Simulation summary

Compound  Symmetry  Case  Method  Number of unpaired electrons (q = +2)  Number of unpaired electrons (q = +1)  Number of unpaired electrons (q = 0)  Number of unpaired electrons (q = -1)  Number of unpaired electrons (q = -2)
ZnBeSe2  I-42d  Se-on-Zn antisite  r2SCAN with HSE06 band edges  0.00  1  0.00  1  0.00